DFT results

Q: What does PBEsol+SOC give for Al2 Ta1 W1 in P4/mmm, tetragonal (constrained to the TiTaAl2 lattice)?
A: The calculated bandgap is 0.00 eV.

Q: What does r2SCAN give for Cu3 In1 Pt1 Tm1 in P63/mmc, hexagonal (remark: 4f moments left out)?
A: The net magnetization is 0.00 μ_B/atom.

Task: estimate the PET-OMat-S (machine-learned potential) result for rock-salt YS in Fm-3m (-1% uniaxial strain along [110]).
Answer: strain energy 0.204 meV/atom and uniaxial stress (tension positive) -0.315 GPa

Task: estimate the PBE force theorem result for TiTaMoO6 in P-31m (transition: Néel).
Answer: θ_CW (magnetic force theorem) -695 K, magnon bandwidth from the magnetic force theorem 353 meV and force-theorem magnon velocity 124.4 km s⁻¹

Q: What does r2SCAN give for K2 Nb1 O6 Os1 in Fm-3m, cubic?
A: The calculated density is 6.20 g/cm3, the energy relative to competing phases is -2 meV/atom and the E_coh per atom is 5.46 eV/atom.

Task: estimate the the learned potential PET-OMATPES, at its own relaxed structure and not DFT's result for C1 Os2 U2 in P4/mmm, tetragonal.
Answer: MLIP-relaxed volume 16.97 A^3/atom, ML-potential formation energy at its own relaxed geometry -0.155 eV/atom and energy above hull after MLIP-only relaxation 107 meV/atom

Task: estimate the r2SCAN result for Ag1 F6 Pd1 Tl2 in Fm-3m, cubic.
Answer: net magnetization 0.10 μ_B/atom

Q: What does r2SCAN+rVV10 give for F1 Mo1 O2 in Cmcm, orthorhombic?
A: The largest atom-resolved magnetic moment is 0.32 μ_B, the spontaneous magnetization is 0.00 T and the E(lowest non-FM order) − E(FM) is -100 meV per magnetic atom.